Calculated properties

| compound | space group | case | functional | remark | result |
|---|---|---|---|---|---|
| o-HfO2 | #29 | Sc atom occupying a Hf lattice site complexed with an Al atom occupying a Hf lattice site (Sc_Hf–Al_Hf) | r2SCAN | the host may rearrange around Al_Hf–Sc_Hf(0) | pairing energy (> 0 is attractive) for (Al_Hf–Sc_Hf)^{0} from Al_Hf^{0} + Sc_Hf^{0} 0.85 eV |
| Nb4GeB2As | #187 | - | r2SCAN | - | modulus of the boron nuclear quadrupole coupling e²Qq/h 0.070 MHz; highest nuclear quadrupole resonance frequency of boron 0.035 MHz; Vzz at the As nucleus -5.26 ×10²¹ V/m²; As quadrupolar asymmetry parameter ηQ 0.00; modulus of the arsenic nuclear quadrupole coupling e²Qq/h 39.5 MHz; highest nuclear quadrupole resonance frequency of arsenic 19.8 MHz |
| In3AsSe6 | #2 | - | r2SCAN | - | clamped-ion permittivity ε∞ computed with the r2SCAN functional 8.67 |
| CeNiZn | #189 | neutral Ni-site vacancy (V_Ni) (9-fold site), simulation box of 27 atoms | r2SCAN | - | average outward displacement of the defect's nearest neighbors 0.028 Å; maximum host-atom displacement Δr_max 0.109 Å |
| a-AlSiO (atomic ratio Al:Si:O = 25:12.5:62.5) | - | C atom occupying an O site (C_O) | HSE06 | this method missed its lab check; a learned potential made the glass; HSE06 spreads holes too much in silica | standard deviation over sites of the vertical charge transition level above the VBM, charge -2 to -1 0.59 eV |
| TmPt2Sn | #194 | - | r2SCAN | - | Pt–Sn nearest-neighbor distance 2.72 Å; Tm–Pt nearest-neighbor distance 2.97 Å |
| Cs3CeY2Te6 | #12 | - | r2SCAN+rVV10 | - | spacing between the uppermost valence band and the next one of like spin 0.73 eV; splitting between the highest spin-up and highest spin-down valence states 0.69 eV |
| Bi2FeTiO6 | P1 | - | r2SCAN+U | - | energy above the hull (EAH) 39 meV/atom; calculated density 7.93 g/cm^3; formation enthalpy with spin-orbit coupling -1.878 eV per atom |
| BaCu2(PO4)2 | P-1 | - | r2SCAN+U | - | computed VBM–CBM gap 2.35 eV |
| Cu2CdSiS2Se2 | #42 | at 2 GPa | HSE06 | - | lowest Γ-point phonon frequency excluding acoustic modes (imaginary reported as negative) 51.36 cm⁻¹ |
| Be2GeSiP4 | #82 | - | r2SCAN | - | conduction-band density-of-states effective mass 0.35 mₑ; conduction band effective density of states Nc at 300 K 5.2e+18 cm^-3; E_CB2 − E_CB1 0.38 eV; effective hole mass 0.40 mₑ; valence band DOS mass 1.1 mₑ; effective density of states for holes at T = 300 K 2.8e+19 cm^-3 |
| YNi2In3 | #63 | - | r2SCAN | - | In 5p orbital occupancy per atom 2.2; EF-referenced center of mass of the occupied In 5p partial DOS -3.39 eV |
| ZrP2S8 | #118 | (001) slab, terminated by a half-occupied layer of S, with P beneath | r2SCAN+rVV10 | - | surface energy γ 0.22 J/m2 |
| Ge3Sb2O9 | P63/m | (0001) surface | r2SCAN | - | valence band maximum below the vacuum level 5.75 eV |
| C10H6F3LiN6 | #2 | - | r2SCAN+rVV10 shifted to the HSE06 gap | - | photon energy at which the direct absorption coefficient reaches 1 μm⁻¹ 4.73 eV; computed absorption onset relative to the band gap 0.17 eV; photon energy at which the direct absorption coefficient reaches 10 μm⁻¹ 4.76 eV; coefficient of direct absorption for 589 nm light 0.00 per μm; ideal PCE at 0.5 μm absorber thickness (direct transitions only) 0.0 % |
| brownmillerite-type Sr2MnGaO5 | - | neutral Mn-site vacancy (V_Mn), simulation box of 36 atoms | HISS | - | total spin magnetic moment of the cell 9 Bohr magnetons; maximum local spin moment 2.775 Bohr magnetons |